LaMoBO6 [P21] / r2SCAN meta-GGA / ⟨q_Bader⟩(La) 2.31 e / ⟨q_Bader⟩(Mo) 2.77 e / ⟨q_Bader⟩(B) 2.43 e / ⟨q_Bader⟩(O) -1.25 e
SrLa2Mg3 [P4/mmm] / r2SCAN meta-GGA / volume per atom 33 Å³/atom
KPbB5O9 [P21/c] / r2SCAN meta-GGA / density of states effective mass for electrons 2.5 m₀ / effective density of states at the conduction band edge at 300 K 1e+20 cm⁻³ / energy offset of the second conduction band from the first 0.01 eV / valence-band hole effective mass 9.5 m₀ / DOS effective mass m*_DOS (holes) 10 m₀ / valence band effective density of states N_v at 300 K 8.1e+20 cm⁻³
junction between Si0.59375Ge0.375Sn0.03125 and Si, coherently strained to (001)-oriented Si / HSE06 + spin-orbit coupling / conduction band offset of Si with respect to Si0.59375Ge0.375Sn0.03125 -0.121 eV / valence band offset of Si0.59375Ge0.375Sn0.03125 with respect to Si 0.516 eV / calculated bandgap of Si0.59375Ge0.375Sn0.03125 0.727 eV / calculated bandgap of Si 1.12 eV
Na5NiO2S [P4/mmm] / r2SCAN meta-GGA / magnetic moment per atom 0.0 μ_B/atom
Co3Ni4Cu [R-3m], double counting: fixed, bands: r2scan, kelvin: 600 / r2SCAN+DMFT at 600 K with a fixed double counting / spectral weight on magnetic ions normalised to the total at the poorer edge of the DMFT energy gap, assigned 0 if there is no gap or a broad band sets it 0.00 %
CuHg(SeO3)2 [P21/c] / r2SCAN+U (remark: Some of its fitted couplings may be false, so none of these values can be relied on) / Néel temperature 7.7 K / mean-field ordering temperature 12 K / Weiss temperature θ_W 3.5 K / bandwidth of the spin-wave dispersion 9.8 meV / max. magnon speed 1.9 km s⁻¹ / magnon velocity (minimum) 1.2 km s⁻¹
InF2 [C2/c] / r2SCAN meta-GGA / average on-site force constant of In 184 N/m / average on-site force constant of F 95 N/m
CoRh2GeO6 [R3] / r2SCAN+U / Bader volume averaged over Co sites 9.0 Å^3 / Bader volume averaged over Rh sites 11.9 Å^3 / Bader volume averaged over Ge sites 6.4 Å^3 / Bader volume averaged over O sites 10.5 Å^3
MnAl12 [Im-3] / r2SCAN + spin-orbit coupling / orbital magnetic moment of manganese with spins along the a axis 0.007 μB
BaNbSbO6 [P-31c], Cr replacing Nb (CrNb) / r2SCAN with HSE06 band edges / no-phonon line energy for hole trapping by the defect in charge state -1 2.48 eV / relaxation energy for hole capture in charge state -1 0.88 eV / average phonon energy for hole capture in charge state -1 65 meV / Huang–Rhys factor (lower bound) for hole capture in the -1 charge state 13.6 / classical hole capture barrier (q = -1) 0.73 eV / photoluminescence peak energy for radiative recombination of a valence-band hole with the defect in charge state -1 1.60 eV
C10H7N3 [P-1], -1.2% isotropic strain within the (010) plane / HSE06+D3(BJ) / calculated min. direct gap 3.076 eV
PtS2 [Fd-3m] / r2SCAN meta-GGA / vibrational free energy at 50 K 46 meV per atom / vibrational free energy at 100 K 44 meV per atom / vibrational free energy at 200 K 31 meV per atom / vibrational free energy at 298 K 9 meV per atom / vibrational free energy at 600 K -97 meV per atom / vibrational free energy at 1000 K -297 meV per atom
Cs5Ge3 [C2] / r2SCAN meta-GGA / maximum local moment m_max 0.05 μB / μ_0M_s 0.00 T / magnitude of the spin polarisation P at the Fermi energy 0.00 %
Ag(111) on BaSO4(100) (baryte structure) / r2SCAN+rVV10 / interfacial spacing d 1.76 Å
Zr2AlIn [I4/mmm] / HSE06 hybrid DFT / volume per atom 21 Å³/atom
TiIrPtGa [I-4m2] / r2SCAN meta-GGA / Ti 3d electron count per atom (filled states) 2.8 / normalized first moment of the occupied Ti 3d projected density of states about E_F -3.08 eV / Ir 5d electron count per atom (filled states) 8.0 / normalized first moment of the occupied Ir 5d projected density of states about E_F -3.51 eV / Pt 5d electron count per atom (filled states) 8.9 / normalized first moment of the occupied Pt 5d projected density of states about E_F -4.58 eV
InS [R-3m] / r2SCAN+rVV10 / percentage change in lattice constant a for a volume change of 1% 0.18 / percent c-axis strain at 1% volumetric strain 0.63
Ga2O3 [Pbcn], under biaxial strain of +1% in the (010) plane, other dimensions fixed / r2SCAN meta-GGA / calculated min. direct gap 3.241 eV; vs observed: unstrained Ga2O3 (β, C2/m): smallest direct gap 4.9 eV (ARPES)
PrPdIn [P-62m] / r2SCAN meta-GGA / (ρλ)_max (worst transport axis) 23.9 ×10⁻¹⁶ Ω m²
Zn2GaNO2 [Cmc21] / MACE-MPA-0 (machine-learned potential) / lowest Γ-point phonon frequency excluding acoustic modes (imaginary reported as negative) 99.07 cm^-1
CuZn2Sb2O8 [C2/m] / r2SCAN meta-GGA / shear modulus 50 GPa / Young's modulus E 134 GPa
Li2CdI4 [I-4] / r2SCAN+rVV10 / zz component of the Cd electric-field-gradient tensor in its principal axis system -0.49 ×10²¹ V/m² / Cd quadrupolar asymmetry parameter η_Q 0.00 / zz component of the I electric-field-gradient tensor in its principal axis system 29.8 ×10²¹ V/m² / I quadrupolar asymmetry parameter η_Q 0.46 / absolute value of the nuclear quadrupole coupling constant of iodine 496 MHz / highest pure quadrupole resonance frequency of iodine 143 MHz
Ca6CuAu3 [P21/m] / r2SCAN meta-GGA / ⟨q_Bader⟩(Ca) 1.29 e / ⟨q_Bader⟩(Cu) -1.63 e / ⟨q_Bader⟩(Au) -2.03 e
Y8Cu2S [C2/m] / r2SCAN meta-GGA / Y 4d electron count per atom (filled states) 2.1 / normalized first moment of the occupied Y 4d projected density of states about E_F -1.30 eV / Cu 3d electron count per atom (filled states) 9.7 / normalized first moment of the occupied Cu 3d projected density of states about E_F -3.34 eV / S 3p electron count per atom (filled states) 4.6 / normalized first moment of the occupied S 3p projected density of states about E_F -5.08 eV
NiMn4O8 [C2/m] / r2SCAN+U shifted to the HSE06 gap / refractive index extrapolated to infinite wavelength 2.25 / ε_inf 5.08 / refractive index n (λ = 589 nm) 2.36 / long-wavelength Δn 0.332 / 589 nm birefringence 0.378 / Abbe coefficient 15
TlAg2GaS4 [I-4] / HSE06 hybrid DFT / calculated electronic band gap 1.2 eV
Tl2LiTiCl6 [P-3m1], lattice fixed to that of K2LiTiCl6 / r2SCAN meta-GGA / magnetic moment per atom 0.1 μ_B/atom
NaUO3Cl [P21/m] / r2SCAN+rVV10 / calculated smallest direct gap including spin–orbit coupling (SOC) 1.86 eV
Al2Mo3O12 [Pbcn], Nb replacing Mo (NbMo) / r2SCAN, against HSE06's band edges / distance of the deepest charge transition level from the closer band edge 1.89 eV / acceptor level above the VBM 1.89 eV
Cu2MgIn2S5 [C2221] / HSE06 hybrid DFT / calculated E_g (direct) 1.66 eV / calculated band gap including spin-orbit coupling 1.64 eV / volumetric mass density 4.13 g cm⁻³ / E_compound − E_competing phases 8 meV per atom
AgZn2InTe4 [I-42m], In vacancy defect (VIn) / HSE06 hybrid DFT (remark: further charges may be stable) / charge-state transition level (+1/0) referenced to the VBM 0.31 eV / charge-state transition level (+1/0) under the CBM 1.22 eV / charge-state transition level (0/−1) referenced to the VBM 0.61 eV / charge-state transition level (0/−1) under the CBM 0.92 eV / charge-state transition level (−1/−2) referenced to the VBM 0.79 eV / charge-state transition level (−1/−2) under the CBM 0.74 eV